Computed values

Compound  Symmetry  Functional  Result
InGaSe3  No. 9  PET-OMAD-S (machine-learned potential)  volume of the unit cell (20 atoms) 528.5 Å³
TaNb  R-3m  HSE06 hybrid DFT  volume of the unit cell (hexagonal axes) 331.3 Å³; number of atoms in the cell 18
RuReO4  No. 109  r2SCAN meta-GGA  volume of the unit cell (24 atoms) 257.0 Å³
TiPbCSn  P3m1  GGA-PBE  volume of the unit cell (Z = 2) 171.5 Å³
TiSe  P63/mmc  GGA-PBEsol  volume of the unit cell (Z = 2) 65.92 Å³
SrAg3Al2  No. 191  r²SCAN+SOC  volume of the unit cell (Z = 1) 123.9 Å³; volume per atom 20.64 Å³
MgGdPtGe2  No. 119  HSE06 hybrid DFT  volume of the unit cell 188.5 Å³; number of atoms in the cell 10; volume per atom 18.85 Å³
MgCdB2C2  No. 25  GGA-PBEsol  volume of the unit cell 67.48 Å³; number of formula units Z 1
Ca2AgSbS4  No. 65  GGA-PBEsol  volume of the unit cell 344.0 Å³; number of atoms in the cell 16
BaTiP2  R-3m  GGA-PBEsol  volume of the unit cell (hexagonal axes) 260.6 Å³; number of formula units Z 3
Si-II  -  GFN1-xTB (tight binding)  volume of the unit cell 67.27 Å³; number of atoms in the cell 4
BaZn  No. 221  GGA-PBE  volume of the unit cell (2 atoms) 71.06 Å³
Ge3As2Se3  No. 5  r²SCAN+rVV10  volume of the unit cell 398.4 Å³; number of formula units Z 2; volume per atom 24.90 Å³
TiFeO3  No. 155  GGA-PBE  volume of the unit cell (hexagonal axes) 315.6 Å³; number of formula units Z 6
Ge3Hf3N8  No. 166  GGA-PBEsol  volume of the unit cell (hexagonal axes) 487.3 Å³; number of formula units Z 3; volume per atom 11.60 Å³
ScTeSe  Cmcm  r²SCAN+rVV10  volume of the unit cell (Z = 4) 317.9 Å³